First-principles data

* AgPbSeF in Cmme, no. 67: r2SCAN+rVV10 magnetic moment per formula unit 0.00 μB
* monoclinic FeNbO4 in P2/c, no. 13: r2SCAN magnetic moment per formula unit 0.00 μB
* Be3WN4 in P-43m, no. 215: HSE06 magnetic moment per formula unit 0.00 μB
* Tl2IBr in Pmma, no. 51: r2SCAN+rVV10 magnetic moment per formula unit 0.00 μB
* BaPt in Cmcm, no. 63: PBE magnetic moment per formula unit 0.00 μB
* CaY2O3Te in P42/mnm, no. 136: r2SCAN magnetic moment per formula unit 0.00 μB
* Ca2PbGeTe4 in Cm, no. 8: r2SCAN+rVV10 magnetic moment per formula unit 0.00 μB
* Ti2Ni2In in P42/mnm, no. 136: PBE magnetic moment per formula unit 0.00 μB
* CsTbS2 in R-3m: r2SCAN (remark: 4f moments left out) magnetic moment per formula unit 0.00 μB
* LaIn3O6 in P21/m, no. 11: r2SCAN magnetic moment per formula unit 0.00 μB
* YIn3N4 in Cm: r2SCAN magnetic moment per formula unit 0.00 μB
* Sc3Au4Ga7 in C2/m, no. 12: PBEsol magnetic moment per formula unit 0.00 μB
* YCo3Ga2 in P6/mmm: PBE (remark: other calculations of this phase find no net moment) magnetic moment per formula unit 1.05 μB
* Dy2O2S in P-3m1, no. 164: r2SCAN+rVV10 (remark: 4f moments left out) magnetic moment per formula unit 0.00 μB
* AlFe2 in Fd-3m: LDA (VWN) (remark: another spin order may be lower) magnetic moment per formula unit 2.62 μB
* CoCu in P63/mmc, no. 194: revTPSS (remark: another spin order may be lower) magnetic moment per formula unit 1.59 μB